| crystal | symmetry | functional | result |
|---|---|---|---|
| HfS3 | P2_1/m, monoclinic | r²SCAN | unit cell volume 169.7 Å³; number of atoms in the cell 8; volume per atom 21.21 Å³ |
| Li2Mn3TeO8 | C2/c, monoclinic | r2SCAN+U | cell volume 635.0 Å³; number of atoms in the cell 56; volume per atom 11.34 Å³ |
| Zn2NBr | Pnma, orthorhombic | r2SCAN+rVV10 | unit-cell volume 284.6 Å³; number of formula units Z 4 |
| W2Pt3Pd | Pmm2, orthorhombic | r²SCAN | volume of the conventional unit cell 90.50 Å³; number of atoms in the cell 6 |
| Cu3In4 | C2/m, monoclinic | SevenNet-0 (machine-learned potential) | cell volume V 285.3 Å³; number of atoms in the cell 14 |
| WSeTe | P-3m1 | r2SCAN+D3(BJ) | cell volume 137.5 Å³; number of formula units Z 2 |
| Al2NP | R3m, rhombohedral | PET-OMat-S+D3(BJ) (machine-learned potential) | cell volume (hexagonal axes, 12 atoms) 177.3 Å³ |
| AlScO3 | Pnma, orthorhombic | r²SCAN | unit-cell volume (20 atoms) 210.7 Å³ |
| gamma-CuTi-type TiAg | - | TM | conventional cell volume (Z = 2) 67.43 Å³ |
| 2H-AlP | - | r2SCAN+D4 | unit cell volume (4 atoms) 81.22 Å³ |
| ZrAuGa | F-43m | r²SCAN | unit cell volume 245.9 Å³; number of formula units Z 4 |
| wurtzite InP | P63mc | PET-MAD-S 1.6 (machine-learned potential) | unit-cell volume 102.9 Å³; number of formula units Z 2 |
| hexagonal close-packed Ag | - | PET-MAD-S 1.6 (machine-learned potential) | unit-cell volume (2 atoms) 34.94 Å³ |
| Sr6SiGeO2 | Pmn21 | r²SCAN | unit cell volume 516.8 Å³; number of formula units Z 2 |
| SrCoSO2 | P4/mmm, tetragonal | PET-OMat-S (machine-learned potential) | cell volume 75.37 Å³; number of formula units Z 1 |
| P2Se3 | C2/m, monoclinic | r2SCAN+rVV10 | unit-cell volume 456.2 Å³; number of formula units Z 4 |